{"compound": "ZnAl2S4(110) [Fd-3m] with a Gd2Ti2O7(110) [Fd-3m] overlayer", "method": "r²SCAN+rVV10", "interfacial work of separation [J/m^2]": 0.835, "shortest nearest-neighbor distance across the interface [Å]": 1.80, "interface dipole Δ [eV]": -2.05}
{"compound": "CsICl2(10-11) [R-3m] with a BAs(110) [F-43m] overlayer", "method": "r²SCAN+rVV10", "interfacial work of separation [J/m^2]": 0.98, "shortest nearest-neighbor distance across the interface [Å]": 1.86, "interface dipole Δ [eV]": -0.38}
{"compound": "P-3m1 PtSe2(0001) on P63/mmc Ru(10-11), fit 4", "method": "r²SCAN+rVV10", "interfacial work of separation [J/m^2]": 2.05, "shortest nearest-neighbor distance across the interface [Å]": 2.36, "work function of PtSe2 minus that of Ru [eV]": -0.101}
{"compound": "Cu2SiSe3(010) [Cc] with a Gd2O3(110) [Ia-3] overlayer", "method": "r²SCAN+rVV10", "interfacial work of separation [J/m^2]": 1.65, "shortest nearest-neighbor distance across the interface [Å]": 1.64, "interface dipole Δ [eV]": -2.96}
{"compound": "CoCr2O4(111) [Fd-3m] with a ScAl3N4(010) [Cm] [wurtzite (11-20)] overlayer", "method": "r²SCAN+rVV10", "interfacial work of separation [J/m^2]": 2.20, "shortest nearest-neighbor distance across the interface [Å]": 1.81, "interface dipole Δ [eV]": -0.967}
{"compound": "Li3P(10-10) [P63/mmc] with a Mo2N(100) [I41/amd] overlayer", "method": "r²SCAN+rVV10", "remark": "this method failed a lab check: work of separation", "interfacial work of separation [J/m^2]": 1.35}
{"compound": "interface between Ru(0001) and K-terminated KMgF3(001)", "method": "r²SCAN+rVV10", "remark": "this method failed a lab check: a work of adhesion's change between two substrates", "interfacial work of separation [J/m^2]": 0.34, "min(W_sep, 2γ_metal) [J/m^2]": 0.34, "wetting angle [deg]": 154}
{"compound": "BaMgF4(010) [Cmc21] with a Hf2S(10-10) [P63/mmc] overlayer", "method": "r²SCAN+rVV10", "remark": "this method failed a lab check: work of separation", "interfacial work of separation [J/m^2]": 0.507}